HSE06 predicts that Zn2TiPbO6 (R3) has a lowest optical-branch frequency at the BZ center (negative for an imaginary mode) of 101.7 cm^-1.